Q: What does HSE06 give for LiSmS2 (lithium samarium sulfide) (space group P4/mmm) (remark: doubtful: it includes the strain energy of another functional's geometry)?
A: The energy difference ΔE with respect to the R-3m ordered configuration is -217.6 meV per atom.